First-principles data

1. F6 Hg1 Rb1 Sc1 [P312]: HISS+SOC computed lowest direct bandgap 6.262 eV, hole eff. mass (directional harmonic avg.) 6.228 m₀, G_Hill 10.20 GPa, Hill-averaged Young's modulus 27.17 GPa, c11 61.72 GPa, c12 40.86 GPa
2. Al1 P1 S1 Zn1 [R3m]: r2SCAN meta-GGA hole effective mass in the ab plane 0.44 m₀, effective hole mass along the crystallographic c axis 2.1 m₀
3. Mg5Rh2AgIn2 [P4/mbm]: r2SCAN meta-GGA per-atom electron population of the occupied In(5p) states 2.9, mean energy of the filled indium 5p states measured from the Fermi level -2.83 eV
4. Ru2 Sc7 Te2 [Imm2]: r2SCAN meta-GGA per-atom electron population of the occupied Te(5p) states 4.6, mean energy of the filled tellurium 5p states measured from the Fermi level -4.19 eV
5. Zr3SSeTe4 [P3m1], -1% biaxial strain in the (0001) plane: r2SCAN+rVV10 lowest zone-center optical phonon frequency (negative if imaginary) 19.30 cm⁻¹
6. YScCu2 [P4/mmm]: r2SCAN meta-GGA reflectance at 450 nm 33 %, reflectance at 550 nm 43 %, reflectance at 633 nm 42 %, reflectance at 650 nm 45 %
7. Th3Al2C2 [I4/mmm], (001) surface: r2SCAN meta-GGA surface energy per unit area 1.29 J m⁻²
8. Bi1 Ga1 In2 S6 [C2/c]: r2SCAN+rVV10 density-of-states mass of conduction electrons 0.86 m₀, Nc at room temperature 2e+19 cm^-3, splitting between the lowest and second-lowest conduction bands 0.48 eV, hole effective mass 1.4 m₀, mh* (DOS) 2.3 m₀, hole effective density of states (Nv) at room temperature 8.8e+19 cm^-3
9. Ho1 Zn3 [Pnma]: r2SCAN meta-GGA hyperbolic window width 0.00 eV, mean ε2 over 800–2500 nm (interband only, no Drude term) 39
10. Ba(ClO3)2 [Fdd2]: r2SCAN meta-GGA index of refraction for a-polarized light 1.604, n (E ∥ b) 1.610, refractive index for light polarized along the c axis 1.553
11. As1 La2 O2 P1 Rh2 [P4mm]: r2SCAN meta-GGA per-atom electron population of the occupied O(2p) states 4.7, mean energy of the filled oxygen 2p states measured from the Fermi level -4.32 eV
12. Ni1 W4 [I4/m], -3% biaxial strain in (001), no Poisson relaxation: DFT (PBEsol) DOS near EF (about ±0.2 eV) 0.790 states/eV per atom, elastic strain energy 56.76 meV per atom, mean in-plane stress σ∥ (positive = tensile) -21.87 GPa
13. Ag5 Ba1 In7 [Imm2]: r2SCAN meta-GGA per-atom electron population of the occupied Ba(5p) states 5.9, mean energy of the filled barium 5p states measured from the Fermi level -13.81 eV, per-atom electron population of the occupied Ag(4d) states 9.8, mean energy of the filled silver 4d states measured from the Fermi level -5.22 eV, per-atom electron population of the occupied In(5s) states 1.3, mean energy of the filled indium 5s states measured from the Fermi level -5.40 eV
14. Ce5 Cu1 Sn3 [P6_3/mcm]: r2SCAN meta-GGA total spin magnetic moment with spin-orbit coupling 6.98 μB per formula unit
15. Co1 Mn1 [Imma]: r2SCAN meta-GGA EFG tensor eigenvalue Vzz for Mn -1.57 ×10²¹ V/m², asymmetry parameter of the electric field gradient at Mn 0.41, magnitude of e²qQ/h at the Mn site 12.6 MHz, frequency of the uppermost Mn NQR line 3.66 MHz, EFG tensor eigenvalue Vzz for Co 2.85 ×10²¹ V/m², asymmetry parameter of the electric field gradient at Co 0.54
16. Ca1 Cl8 Rb3 Tl3 [R-3m]: HSE06 hybrid DFT computed Eg (direct) 5.02 eV, computed fundamental gap including spin–orbit effects 4.61 eV, computed SOC-corrected minimum direct gap 4.83 eV
17. C3 Sb3 Ti2 Zr4 [C2/c]: r2SCAN meta-GGA computed fundamental gap including spin–orbit effects 0.00 eV
18. Au1 In1 Mg2 Se4 [I-42m]: r2SCAN+rVV10 energy offset between the first and second valence bands 0.00 eV
19. MoCo2 [Cmcm], at 15 GPa: PBEsol+DMFT maximum PM-phase persistent d-shell moment 0.232 μB, max. d-shell μ_inst 1.746 μB, mass enhancement factor 1.440
20. Al7As2Sb5 [R3m], +2% uniaxial strain along [11-20], other dimensions held: HSE06 hybrid DFT lowest zone-center optical phonon frequency (negative if imaginary) 33.72 cm⁻¹
21. As1 Cu1 F1 Sr1 [P4/nmm], +3.38% [100]/[001] shear strain: SevenNet-0 (machine-learned potential) (remark: without LO-TO splitting) ω_max(Γ) 280 cm⁻¹
22. amorphous Te87Ge13: r2SCAN+rVV10 (remark: a learned potential made the glass) isochoric specific heat capacity from harmonic phonons at 500 K 0.205 kJ/(kg K), isochoric specific heat capacity from harmonic phonons at 600 K 0.206 kJ/(kg K)
23. P2Te2O9 [Cc], Sn on Te's site, site 4a at 0.03 0.47 0.06, in the growth that favours it most: r2SCAN with HSE06 band edges (remark: further charges may be stable) E_form (EF at midgap) 1.35 eV
24. Ba6 Br2 P2 S1 [C2/m]: r2SCAN+rVV10 EFG tensor eigenvalue Vzz for Br -1.26 ×10²¹ V/m², asymmetry parameter of the electric field gradient at Br 0.43, magnitude of e²qQ/h at the Br site 9.41 MHz, frequency of the uppermost Br NQR line 4.85 MHz
25. Pb2CdO2ICl [Cm]: r2SCAN + SOC spin splitting ΔEVB 100 meV, valence-band spin-splitting constant 0.75 eV Å, spin splitting of the conduction band 19 meV, linear spin-splitting coefficient of the conduction band 0.37 eV Å
26. Mn3PdS6 [R-3]: r2SCAN meta-GGA phonon mean-free-path at a normalised accumulated thermal conductivity of 0.5 at room temperature (Peierls–Boltzmann equation, r²SCAN) 13.9 nm, τ_4ph⁻¹/τ_tot⁻¹ for heat-carrying modes (r2SCAN-BTE, T = 300 K) 6.2 %
27. N5 V4 [P6_3/mmc]: DFT (PBEsol) (remark: the magnetic order is undecided) largest atomic magnetic moment 0.12 μB, magnetisation μ0M 0.07 T, unsigned degree of spin polarisation at EF 16 %, E(lowest non-FM order) − E(FM) 1 meV per magnetic atom
28. B1 C3 Ta3 [Imm2]: r2SCAN+SOC (remark: doubtful: it includes the strain energy of another functional's geometry) formation energy -0.20 eV atom⁻¹
29. Cs1 La1 Te4 [P4/nbm]: r2SCAN+rVV10 K/G 1.80, P-wave velocity VP 2.96 km s⁻¹, speed of sound (transverse waves) 1.67 km s⁻¹, mean sound velocity vm 1.86 km s⁻¹, Debye characteristic temperature 163 K, κ_min 0.30 W/(m·K)
30. plutonium disilicide [P6/mmm]: PBEsol+SOC (remark: not the ground state) DOS near EF (about ±0.2 eV) 1.806 states/eV per atom, largest local spin magnetic moment μ_spin 4.293 μB, highest atom-resolved orbital moment mL in absolute value 2.292 μB
31. Hf5 Ti1 [P-62m]: r2SCAN meta-GGA Drude plasma frequency 3.36 eV, rms electron group velocity at EF 3.67 ×10⁵ m/s, product of electrical resistivity ρ and carrier mean free path λ 16.9 ×10⁻¹⁶ Ω m², lowest free-carrier plasma energy 3.25 eV, max. plasma freq. 3.58 eV, ρλ product along the best axis 13.4 ×10⁻¹⁶ Ω m²
32. MgNi2IrO6 [R3]: r2SCAN+U G 83.2 GPa, Young's modulus 215 GPa, Poisson coefficient 0.29, ρ_calc 7.01 g cm⁻³, modulus of hydrostatic compression 170 GPa, universal anisotropy index (5G_V/GR + KV/KR − 6) 0.06